Simulation summary

At the r2SCAN level, the Ga(Hf)–Sc(Hf) pair in ordered Hf₀.₅Zr₀.₅O₂ (Pc, monoclinic) (an ordered alloy) (remark: the host may rearrange around Ga_Hf–Sc_Hf(0)) shows a metastable charge-state transition level (-1/0) referenced to the VBM of 0.41 eV. At the r2SCAN+rVV10 level, La₂SbTe (P4/mmm, tetragonal) shows an average QTAIM charge of La of 1.55 e, an average QTAIM charge of Sb of -1.69 e and an average QTAIM charge of Te of -1.42 e. At the r2SCAN level, SrZnGa (C2/m) shows a reflectance at 450 nm of 51 %, a reflectance at 550 nm of 58 %, a reflectance at 633 nm of 55 % and a reflectance at 650 nm of 55 %. At the r2SCAN+rVV10 level, Sr₂GaSbO₆ (I4/m, tetragonal) shows a formation energy per atom of -2.55 eV/atom. At the r2SCAN level, Dy2Fe2Si2C (C2/m) shows a bulk modulus K of 110 GPa. According to r2SCAN+SOC, n-type carriers in lithium metaplumbate (C2/c, monoclinic) has a Seebeck coefficient at 300 K and a carrier concentration of 1e+18 cm⁻³ of -378 uV/K, a Seebeck coefficient at 300 K and a carrier concentration of 1e+19 cm⁻³ of -190 uV/K and a Seebeck coefficient at 300 K and a carrier concentration of 1e+20 cm⁻³ of -58 uV/K. At the MVS level, Sr₂SeI₂ (P3̄m1, trigonal) shows a theoretical energy gap of 3.59 eV. According to TM, TiTaNbCo (F-43m) (on the lattice of TiTaMoCo) has a magnetic moment of 0.00 Bohr magnetons per atom. At the r2SCAN+rVV10 level, Ba₅Cd₂Sb₅F (Cmcm, orthorhombic) shows a principal component of the electric field gradient at the cadmium site of 3.86 ×10²¹ V/m², a Cd-site field-gradient asymmetry parameter of 0.91, a principal component of the electric field gradient at the fluorine site of 1.22 ×10²¹ V/m² and a F-site field-gradient asymmetry parameter of 0.11. According to r2SCAN+U, Mn2SiO4 (Pnma) has a hole effective mass along the b axis of 1.7 m_0, an effective hole mass along the crystallographic c axis of 4.1 m_0 and a hole effective mass along the a axis of 39 m_0. At the r2SCAN+rVV10 level, ordered ReS₀.₅Te₁.₅ (P3̄m1, trigonal) shows a mean atomic volume of 23.8 Å³/atom. According to r2SCAN, Zr₃Ni₄Ge₂Si₂ (Immm, orthorhombic) has a density of electronic states g(E) within roughly 0.4 eV on either side of the Fermi level of 0.377 states/eV per atom, a Hill shear modulus of 109.9 GPa, a VRH Young's modulus of 272.0 GPa, a ν (Hill average) of 0.237, a vL (polycrystal) of 6.576 km/s and a shear sound speed (polycrystalline) of 3.860 km/s. According to HSE06+SOC, In0.3125Ga0.6875P/ZnSe0.875Te0.125 on Ge(110) (remark: this method failed a lab check: barrier for electrons) has an Ec(ZnSe₀.₈₇₅Te₀.₁₂₅) - Ec(In₀.₃₁₂₅Ga₀.₆₈₇₅P) of -0.0670 eV. At the r2SCAN+rVV10 shifted to the HSE06 gap level, Cs₄Ca₃InBr₁₂ (cesium calcium indium bromide) (Im3̄m, cubic) shows a direct optical absorption coefficient α at λ = 589 nm of 0.00 per μm and a maximum theoretical PV efficiency for a 0.5-micrometer-thick absorber (direct absorption only) of 2.4 %. According to HSE06, O(P) in LaZnPO (P4/nmm, tetragonal) has a charge-state transition level (-1/+1) referenced to the VBM of 1.19 eV and a charge-state transition level (-1/+1) under the CBM of 0.25 eV. According to r2SCAN, the Al(Ge)–Hf(Ge) pair in quartz-type germanium dioxide (remark: the host may rearrange around Al_Ge–Hf_Ge(+1)) has a charge-state transition level (0/+1) referenced to the VBM of -0.09 eV.